Calculated properties

Compound; Space group; Functional; Net magnetic moment [μB/formula unit]
iron tantalum vanadium oxide FeTa2VO8; Imm2, No. 44; PBE+U; 3.0